Formula  Space group  System  Theory  Remark  Result  expt.
tetragonal Sn3InTe4  P4/mmm  -  r2SCAN+rVV10  -  mean atoms-in-molecules (AIM) basin volume for In 24.1 Å3; mean atoms-in-molecules (AIM) basin volume for Sn 25.5 Å3; mean atoms-in-molecules (AIM) basin volume for Te 37.3 Å3  -
Y4GaBi  C2/c  -  r2SCAN meta-GGA  -  enthalpy of formation -0.59 eV/atom  -
C15 Al2La  -  -  DFT (PBE)  -  B_0 67 GPa  bulk modulus = 69 GPa
tetragonal Ta5Si3  -  dilute Ga impurity  r2SCAN meta-GGA  it replaces Si  ΔH_soln (at solute saturation) -0.09 eV; volume change of the host lattice 2.3 Å³ per solute atom  -
monoclinic ZnTeO4  C2/c  -  r2SCAN meta-GGA  -  nearest-neighbour Te–O distance 1.88 angstrom; nearest-neighbour Zn–O distance 1.94 angstrom  -
CsCo2P6O18  C2/m  -  r2SCAN+U  -  nearest-neighbour P–O distance 1.49 angstrom; nearest-neighbour Co–O distance 2.00 angstrom; nearest-neighbour Cs–O distance 3.29 angstrom  -
monoclinic PdCuTeO6  C2/c  -  r2SCAN+U  -  nearest-neighbour Te–O distance 1.92 angstrom; nearest-neighbour Cu–O distance 1.97 angstrom; nearest-neighbour Pd–O distance 1.98 angstrom  -
cubic ReHf  Pm-3m  -  r2SCAN meta-GGA  -  ρ(300 K) 5.8 micro-ohm cm  -
orthorhombic TaTiCuS4  Imma  -  HSE06 hybrid DFT  -  maximum absolute local magnetic moment on Ti (atomic-sphere integration) 0.75 μB  -
orthorhombic Zr3O3N2  Cmcm  carbon substitutional on nitrogen, in the growth limit that most favours this defect  r2SCAN with HSE06 band edges  further charges may be stable  defect formation energy at mid-gap 3.00 eV  -
Cr2(CN2)3  R-3c  -  r2SCAN meta-GGA  -  V_zz at the N nucleus -1.63 ×10²¹ V/m²; asymmetry parameter of the electric field gradient at N 0.90; magnitude of the N quadrupole coupling constant 0.804 MHz; highest N NQR frequency 0.785 MHz  -
Zr2Pb  P63/mmc  (21-30) surface  r2SCAN meta-GGA  -  work function Φ 3.83 eV  -